DFT results

1. SiSn (P63/mmc): DFT (LDA) unit cell volume 85.78 Å³, number of formula units Z 2, volume per atom 21.45 Å³
2. Cs4LiNp3O12 (Immm): DFT-r2SCAN conventional cell volume 691.2 Å³, number of atoms in the cell 40
3. SnCSi6 (I2_12_12_1): DFT-r2SCAN unit cell volume (Z = 4) 587.9 Å³, volume per atom 18.37 Å³
4. SrLaZn2Si2 (C2/m): DFT-r2SCAN volume of the unit cell 1109 Å³, number of atoms in the cell 48, volume per atom 23.09 Å³
5. BaCdTiS4 (I-4): DFT-PBE cell volume 391.0 Å³, number of atoms in the cell 14
6. Sc2HfCu4Ge4 (Immm): DFT-r2SCAN volume of the conventional unit cell (Z = 2) 342.8 Å³
7. YGa2Sn2 (Cmcm): DFT-r2SCAN volume of the conventional unit cell 450.6 Å³, number of atoms in the cell 20
8. TiPdNi2Ge2 (P4mm): DFT-HSE06 unit cell volume 83.27 Å³, number of atoms in the cell 6, volume per atom 13.88 Å³
9. baddeleyite-type TaNO: DFT-PBE volume of the unit cell 130.7 Å³, number of atoms in the cell 12, volume per atom 10.89 Å³
10. K2SnS3 (P-1): DFT-PBEsol unit-cell volume 353.3 Å³, number of formula units Z 2
11. LaNb3O9 (P2_1/m): DFT-r2SCAN volume of the conventional unit cell 341.6 Å³, number of atoms in the cell 26, volume per atom 13.14 Å³
12. Sc2Rh3In (P4/mmm): DFT-r2SCAN conventional cell volume 98.82 Å³, number of formula units Z 1
13. Ca2Cd3ZnO6 (C2): DFT-HSE06 unit-cell volume 465.9 Å³, number of atoms in the cell 24, volume per atom 19.41 Å³
14. TaInS2 (P-6m2): PW91 unit cell volume 86.62 Å³, number of atoms in the cell 4
15. Ni2ZnSnPb3 (Cm): r2SCAN+rVV10 volume of the unit cell (Z = 2) 292.6 Å³
16. Li2Ag4ZnGa (P4/mmm): SevenNet-0 (machine-learned potential) unit cell volume (Z = 1) 129.1 Å³
17. ThRuP (P63/mmc): DFT-PBEsol unit cell volume (Z = 2) 114.4 Å³
18. NdCo4B4 (P4_2/n): DFT-PBE unit cell volume 189.0 Å³, number of atoms in the cell 18, volume per atom 10.50 Å³
19. ScNiGe (Pnma): r2SCAN+rVV10 unit cell volume (12 atoms) 183.1 Å³
20. MgNb3 (Pm-3n): PET-OMat-S (machine-learned potential) unit-cell volume 149.6 Å³, number of atoms in the cell 8
21. Rb2TcI4Cl2 (C2/m): r2SCAN+rVV10 volume of the conventional unit cell 636.8 Å³, number of atoms in the cell 18
22. KCdSb (P4/nmm): DFT-r2SCAN unit cell volume (6 atoms) 193.0 Å³
23. Cs3RbRhO4 (Cm): MACE-MPA-0 (machine-learned potential) cell volume V 449.3 Å³, number of atoms in the cell 18
24. ScGa2AlN4 (Pm): DFT-PBEsol unit cell volume 94.56 Å³, number of formula units Z 1, volume per atom 11.82 Å³